1. Ca2CdAs2 [Cmc21]: r2SCAN+rVV10 total magnetic moment 0.00 μB per formula unit